Simulation summary

Within r2SCAN, Sn4SSeTe2 [R3m] ((11-20) in-plane biaxial strain of +3.6%, no out-of-plane cell relaxation) (remark: doubtful: the cells may differ in a second way, such as a distortion that only some of them made, so their differences needn't come from the stated change) is found to have a lowest optical phonon at the zone centre (negative if imaginary) of 23.61 cm⁻¹.